| Compound | Symmetry | System | experiment | Method | Remark | Result |
|---|---|---|---|---|---|---|
| K2SbCl3F2 | P2_12_12_1 | - | - | r²SCAN shifted to the HSE06 gap | - | photon energy at which the direct absorption coefficient reaches 1 μm⁻¹ 5.23 eV; calculated energy difference ΔE (absorption onset minus band gap) 0.03 eV; photon energy at which the direct absorption coefficient reaches 10 μm⁻¹ 5.29 eV; α_direct at λ = 589 nm 0.00 per μm; theoretical maximum power conversion efficiency of a 0.5 μm thick solar cell from direct absorption 0.0 % |
| K2LiCoH6 | P-3m1 | - | - | r²SCAN | - | volume 12.7 Å^3/atom |
| Li4Ga3Si3O12Br | P-43n | - | - | r²SCAN | - | electron polaron coupling constant α 2.11; polaron binding energy E_pol (electron) 149 meV; electron polaron effective mass 0.74 m_0; average longitudinal optical (LO) phonon energy 68 meV |
| InGa3AlSb5 | Cm | - | - | PBEsol | doubtful: it relaxed to a cell whose proportions differ from the given one's by over 8% | volume 29.9 Å^3/atom |
| Na3Mg2IrO6 | C2/m | - | - | r²SCAN | - | calculated smallest direct band-gap energy Eg,dir 0.28 eV; calculated Eg^SOC 0.16 eV |
| amorphous Si0.58Mg0.37Zr0.05O1.145N0.323 | - | - | - | r²SCAN+rVV10 | a learned potential made the glass | mass density 2.902 g/cm³; Young's modulus E 119 GPa; average cation CN 4.35; mean bond distance 1.851 angstrom; ΔEf -2.57 eV atom⁻¹ |
| Cs3CdCl5 | I4/mcm | hole transport | - | HSE06+SOC | The holes are so heavy that they may hop rather than move in bands, which the calculation assumes | maximum S²σ/τ at 300 K 14 ×10¹⁰ W/(m K² s); maximum S²σ/τ at 600 K 13 ×10¹⁰ W/(m K² s); maximum S²σ/τ at 900 K 11 ×10¹⁰ W/(m K² s) |
| CuAg2Au6 | C2/m | - | - | r²SCAN | - | ⟨q_Bader⟩(Cu) 0.43 e; ⟨q_Bader⟩(Ag) 0.24 e; ⟨q_Bader⟩(Au) -0.15 e |
| Be4B | P4/nmm | - | formation enthalpy = -18.8 kcal/mol (298 K) | r²SCAN+D4 | - | enthalpy of formation -0.02 eV atom⁻¹ |
| Fe5Co (110) | Cmmm | top layer Fe, then Fe, Fe and Co and, on the other side, top layer Fe, then Fe and Co | - | r²SCAN | - | avg. surface energy γs 2.67 J/m²; mean tensile surface stress τ (in-plane average) 2.2 N/m |
| Sc2HfAs3 | I4/mmm | - | - | r²SCAN | - | compression modulus 106 GPa |
| LiNiPO4 | Pnma | - | - | PBE0 | in its own antiferromagnetic order | magnetization M 0.00 μ_B/atom |
| Ra2ZnWO6 | Fm-3m | - | - | PBEsol | - | compression modulus 136 GPa |
| Cs2InPuCl6 | P21/c | - | - | r²SCAN+U | - | magnitude of the Pu spin magnetic moment with spin-orbit coupling 4.55 μB; total spin moment (SOC included) 4.85 μB per formula unit |
| Zn(N3)2 (100) | C2 | top layer N, then N, N and Zn | - | r²SCAN | - | occupied surface-state level above the bulk VBM 1.33 eV; directionally averaged tensile surface stress 0.2 N/m |
| La3Pd2Ga3 | P-62m | - | - | r²SCAN | - | σ_abs/V for a small spherical nanoparticle in water at λ = 400–700 nm 21 μm²/μm³; σ_abs/V for a small spherical nanoparticle in water at λ = 700–1350 nm 4.3 μm²/μm³ |
| CoAl7 | Fm-3m | - | - | HSE06 | doubtful: a missing or small moment may come from starting with too little spin, or none | lowest Γ-point phonon frequency excluding acoustic modes (imaginary reported as negative) 77.06 1/cm |
| ReWCr10 | P-1 | biaxially strained by +2% in the (001) plane | - | r²SCAN+rVV10 | - | volume 12.3 Å^3/atom |
| magnesium fluoride (100) on top of trigonal silica (10-11), coincidence cell 3 | - | - | - | r²SCAN+rVV10 | - | shortest interfacial contact distance 1.61 angstrom |
| SrEuSi2N4 | I-4 | - | - | r²SCAN | - | Vzz(Sr) 7.39 ×10²¹ V/m²; electric field gradient asymmetry η at the strontium nucleus 0.00; size of the Sr NMR quadrupolar coupling CQ 54.5 MHz; highest Sr NQR frequency 9.08 MHz; Vzz(Eu) 15.8 ×10²¹ V/m²; electric field gradient asymmetry η at the europium nucleus 0.00 |
| costibite CoSbS | Pmn2_1 | - | - | r²SCAN | - | ρλ product along the least favorable axis 691 ×10⁻¹⁶ Ω m² |
| MgZrCu2 | P6_3/mmc | - | - | r²SCAN | metallic, and in good metals electrons carry most of the heat | ratio of bulk to shear moduli (K/G) 1.94; vl 5.43 km s⁻¹; shear wave velocity 3.00 km s⁻¹; average elastic wave velocity vm 3.34 km s⁻¹; Debye temperature 392 K; minimum lattice contribution to the thermal conductivity 0.99 W/m-K |
| Nb3Si | I-4 | dilute P impurity | - | r²SCAN | it replaces Si; with a chemical potential of -1.97 eV for the replaced atom | dissolution energy from the elemental solute -3.04 eV |
| Au2AlSn | P2_1/m | - | - | r²SCAN | - | elastic constant C11 131 GPa; elastic constant C12 106 GPa; elastic constant C13 73.9 GPa; elastic constant C22 136 GPa; elastic constant C23 81.8 GPa; elastic constant C33 108 GPa |